{"compound": "C4H8Cl2NpO3", "space_group": "C2/c", "method": "r2SCAN+rVV10", "elastic constant (C46) [GPa]": -1.2}
{"compound": "monoclinic La6 S1 Sb3 Se2", "space_group": "C2/m, no. 12", "method": "r2SCAN+rVV10", "permittivity at 633 nm (ε1)": 6.9, "permittivity at 633 nm (ε2)": 5.3}